DFT results

When CsNa2Be6(BO3)5 [C2] is calculated with DFT-r2SCAN (remark: signs depend on the cell's orientation), the e14 is 0.01 C m⁻², the e16 is 0.09 C m⁻², the e21 is 0.02 C m⁻², the e22 is 0.05 C m⁻², the e23 is 0.04 C m⁻² and the e25 is 0.01 C m⁻².
When ZnNi9O10 (zinc nickel oxide) [#2] is calculated with spin-polarised G₀W₀@HSE06 (with r2SCAN+U's spin-orbit coupling added), the energy separation between spin-up and spin-down conduction band minima from one-shot GW on HSE06 with spin-orbit interaction is 0.06 eV, the QP band gap Eg (G0W0/HSE06, with SOC) is 4.55 eV and the onset of unoccupied d states measured from EC (G0W0+SOC, HSE06 starting point) is 0.80 eV.
We ran r2SCAN+rVV10 on FeSi(110) deposited on AlSb(110) and found that its work of interfacial separation is 2.35 J m⁻², its minimum interfacial distance is 2.37 Å and its interfacial dipole shift is 0.94 eV.
When Tl3SmAc2Se6 [C2/m] is calculated with r2SCAN+rVV10 shifted to the HSE06 gap, the n∞ is 2.65, the electronic contribution to the dielectric constant is 7.01, the refractive index n (λ = 589 nm) is 2.90, the long-wavelength birefringence is 0.016, the birefringence Δn at 589 nm is 0.028 and the absorption threshold for vertical transitions at α = 1 μm⁻¹ is 2.83 eV.
When LaMgO6SrTa [#7] is calculated with DFT-r2SCAN, the rms displacement of Sr along the a axis at 298 K is 0.079 Å, the Sr rms displacement from equilibrium along b, ⟨u_b²⟩^(1/2), at 298 K is 0.084 Å, the Sr c-axis RMS displacement at 298 K is 0.078 Å, the rms displacement of La along the a axis at 298 K is 0.076 Å, the La rms displacement from equilibrium along b, ⟨u_b²⟩^(1/2), at 298 K is 0.080 Å and the La c-axis RMS displacement at 298 K is 0.075 Å.
We ran DFT-r2SCAN on SrTc2O8 (strontium technetium oxide) [#148] and found that its electron effective mass is 3.20 m_e.
When Cu3Mn3O8 (copper manganese oxide) [#96] is calculated with r2SCAN+U, the net spin moment is 0.6 μB per atom.
When a (120)-oriented surface of NiPdSi2 (nickel palladium silicide) [#26] is calculated with DFT-r2SCAN (remark: on the PdSi side of (120), with the saddle 0.26 eV below the gas), the r2SCAN H2S(g) dissociative chemisorption barrier is 0.00 eV.
When Pd4Cu4Zn [I4/mmm] is calculated with DFT-r2SCAN, the density of states at the Fermi level is 0.31 per eV per atom.
When La4ZnCdAs8 (lanthanum zinc cadmium arsenide) [#121] is calculated with r2SCAN-L (remark: doubtful: it includes the strain energy of another functional's geometry), the La2ZnAs4–La2CdAs4 mixing energy (P-4m2 endmembers as reference) is 9.692 meV per atom.
When FrMgSb (francium magnesium antimonide) [#129] is calculated with r2SCAN+rVV10, the mean Fr Bader volume is 44.8 Å^3, the mean Mg Bader volume is 8.0 Å^3 and the mean Sb Bader volume is 57.5 Å^3.
When Ag2PdIrF8 (silver palladium iridium fluoride) [#2] is calculated with DFT-r2SCAN, the electric field gradient Vzz at Ag is 3.94 ×10²¹ V/m² and the EFG asymmetry (Ag) is 0.46.